Calculations on Cs2FeF5 (space group P4/mmm) with PET-OMat-S (machine-learned potential) yield a mean atomic volume of 23.0 A^3/atom.
With WC, we obtain for Ca2Au2AsSb (space group P3m1) a mean density of states in a window of roughly ±0.4 eV centred on EF of 0.130 states/eV per atom.